Simulation summary

## CoO(SO₄) (C2/c, #15)
r2SCAN+U results
volume: 11.4 Å³/atom

## La₃O₃Se (R-3, #148)
r2SCAN shifted to the HSE06 gap results
calculated onset above band gap: 0.24 eV
onset of direct absorption at 10 per μm: 1.07 eV
direct absorption at 589 nm: 24 per μm
efficiency of an ideal solar cell 0.5 μm thick by direct absorption: 19.8 %

## La₂CoO₅ (P1, #1)
r2SCAN+U shifted to the HSE06 gap results
refractive index at long wavelengths: 2.36
electronic permittivity: 5.57
refractive index at 589 nm: 2.51
birefringence at long wavelengths: 0.362
birefringence at 589 nm: 0.204
onset of direct absorption at 1 per μm: 1.73 eV

## Ca2Al2Hf2O9 (Pbcn), Si on Al's site
r2SCAN with HSE06 band edges results
unpaired electrons (charge +1): 0.00
unpaired electrons (charge 0): 1
unpaired electrons (charge -1): 0.00